Calculated properties

When ZrSe₂ (zirconium selenide) (space group P2₁/m) is calculated with r2SCAN, the u_rms(Zr) along a at 298 K is 0.092 angstrom, the root mean square displacement (RMSD) of Zr along the crystallographic b axis at 298 K is 0.083 angstrom, the rms displacement of Zr along c at 298 K is 0.090 angstrom, the u_rms(Se) along a at 298 K is 0.091 angstrom, the root mean square displacement (RMSD) of Se along the crystallographic b axis at 298 K is 0.095 angstrom and the rms displacement of Se along c at 298 K is 0.083 angstrom.
We ran r2SCAN on CuAs₂O₄ (space group P4₂/mbc) and found that its rms displacement of Cu along c at 298 K is 0.075 angstrom, its Cu RMS displacement ⊥ c at 298 K is 0.132 angstrom, its rms displacement of As along c at 298 K is 0.104 angstrom, its As RMS displacement ⊥ c at 298 K is 0.128 angstrom, its rms displacement of O along c at 298 K is 0.089 angstrom and its O RMS displacement ⊥ c at 298 K is 0.157 angstrom.
When CrNbO₄ (chromium niobium oxide) (space group C2/m) is calculated with r2SCAN+U, the u_rms(O) along a at 298 K is 0.079 angstrom, the root mean square displacement (RMSD) of O along the crystallographic b axis at 298 K is 0.081 angstrom and the rms displacement of O along c at 298 K is 0.076 angstrom.
We ran r2SCAN on La3Ir (space group Pnma) and found that its u_rms(La) along a at 298 K is 0.118 angstrom, its root mean square displacement (RMSD) of La along the crystallographic b axis at 298 K is 0.132 angstrom, its rms displacement of La along c at 298 K is 0.130 angstrom, its u_rms(Ir) along a at 298 K is 0.100 angstrom, its root mean square displacement (RMSD) of Ir along the crystallographic b axis at 298 K is 0.180 angstrom and its rms displacement of Ir along c at 298 K is 0.145 angstrom.
We ran r2SCAN+rVV10 on alpha-BeCl₂ (space group Ibam) and found that its u_rms(Be) along a at 298 K is 0.176 angstrom, its root mean square displacement (RMSD) of Be along the crystallographic b axis at 298 K is 0.171 angstrom, its rms displacement of Be along c at 298 K is 0.119 angstrom, its u_rms(Cl) along a at 298 K is 0.184 angstrom, its root mean square displacement (RMSD) of Cl along the crystallographic b axis at 298 K is 0.180 angstrom and its rms displacement of Cl along c at 298 K is 0.136 angstrom.
We ran r2SCAN on CaTaO2N (space group Pmc21) and found that its u_rms(O) along a at 298 K is 0.077 angstrom, its root mean square displacement (RMSD) of O along the crystallographic b axis at 298 K is 0.078 angstrom, its rms displacement of O along c at 298 K is 0.088 angstrom, its u_rms(N) along a at 298 K is 0.088 angstrom, its root mean square displacement (RMSD) of N along the crystallographic b axis at 298 K is 0.071 angstrom and its rms displacement of N along c at 298 K is 0.066 angstrom.
We ran r2SCAN on UPb₂TeO₈ (space group P2₁/c) and found that its u_rms(Te) along a at 298 K is 0.071 angstrom, its root mean square displacement (RMSD) of Te along the crystallographic b axis at 298 K is 0.063 angstrom, its rms displacement of Te along c at 298 K is 0.064 angstrom, its u_rms(O) along a at 298 K is 0.095 angstrom, its root mean square displacement (RMSD) of O along the crystallographic b axis at 298 K is 0.098 angstrom and its rms displacement of O along c at 298 K is 0.100 angstrom.
When MgAl(HPO₄)(PO₄)·2H₂O (space group P2₁) is calculated with r2SCAN, the u_rms(Mg) along a at 298 K is 0.090 angstrom, the root mean square displacement (RMSD) of Mg along the crystallographic b axis at 298 K is 0.088 angstrom, the rms displacement of Mg along c at 298 K is 0.087 angstrom, the u_rms(Al) along a at 298 K is 0.082 angstrom, the root mean square displacement (RMSD) of Al along the crystallographic b axis at 298 K is 0.083 angstrom and the rms displacement of Al along c at 298 K is 0.080 angstrom.
When β-Zn₃As₂O₆ is calculated with r2SCAN, the u_rms(Zn) along a at 298 K is 0.118 angstrom, the root mean square displacement (RMSD) of Zn along the crystallographic b axis at 298 K is 0.102 angstrom, the rms displacement of Zn along c at 298 K is 0.112 angstrom, the u_rms(As) along a at 298 K is 0.105 angstrom, the root mean square displacement (RMSD) of As along the crystallographic b axis at 298 K is 0.101 angstrom and the rms displacement of As along c at 298 K is 0.103 angstrom.
We ran r2SCAN on Cu2CdSnS4 (space group Pmn21) and found that its u_rms(Sn) along a at 298 K is 0.099 angstrom, its root mean square displacement (RMSD) of Sn along the crystallographic b axis at 298 K is 0.098 angstrom, its rms displacement of Sn along c at 298 K is 0.095 angstrom, its u_rms(S) along a at 298 K is 0.106 angstrom, its root mean square displacement (RMSD) of S along the crystallographic b axis at 298 K is 0.104 angstrom and its rms displacement of S along c at 298 K is 0.101 angstrom.
When Li2MoO3(TeO3) (space group P21/c) is calculated with r2SCAN, the u_rms(Li) along a at 298 K is 0.119 angstrom, the root mean square displacement (RMSD) of Li along the crystallographic b axis at 298 K is 0.131 angstrom, the rms displacement of Li along c at 298 K is 0.124 angstrom, the u_rms(Mo) along a at 298 K is 0.075 angstrom, the root mean square displacement (RMSD) of Mo along the crystallographic b axis at 298 K is 0.082 angstrom and the rms displacement of Mo along c at 298 K is 0.083 angstrom.
When MgZnPtO4 (space group Imma) is calculated with r2SCAN, the u_rms(Pt) along a at 298 K is 0.055 angstrom, the root mean square displacement (RMSD) of Pt along the crystallographic b axis at 298 K is 0.046 angstrom, the rms displacement of Pt along c at 298 K is 0.053 angstrom, the u_rms(O) along a at 298 K is 0.072 angstrom, the root mean square displacement (RMSD) of O along the crystallographic b axis at 298 K is 0.066 angstrom and the rms displacement of O along c at 298 K is 0.071 angstrom.